{"formula": "NbSe2", "sg": "P63/mmc, no. 194", "case": "substitutional Pd impurity at the Nb site (PdNb) (site 2 of 2), 1-in-16 replacement", "xc": "HISS", "remark": "doubtful: the cells may differ in a second way, such as a distortion that only some of them made, so their differences needn't come from the stated change", "density of states within about 0.4 eV of the Fermi level [states/eV per atom]": 0.356}